Computed values

Crystal; Symmetry; Case; Method; Result
cubic BaSi₂; -; -1.2% biaxial strain in the (001) plane; GGA-PBEsol; lowest optical phonon at the zone centre (negative if imaginary) 55.77 cm⁻¹
orthorhombic AgAuCs₂S₄Ti; C222; at 2 GPa; GGA-PBEsol; "lowest optical phonon at the zone centre (negative if imaginary) 40.16 cm⁻¹; mean electronic relative permittivity 6.024; long-wavelength refractive index (mean over directions) 2.454"
trigonal Ga₃InP₃Sb; P3m1; -; r2SCAN meta-GGA; lowest optical phonon at the zone centre (negative if imaginary) 44.79 cm⁻¹
orthorhombic AlN₅Sc₂Y₂; Immm; -; GGA-PBEsol; lowest optical phonon at the zone centre (negative if imaginary) -259.0 cm⁻¹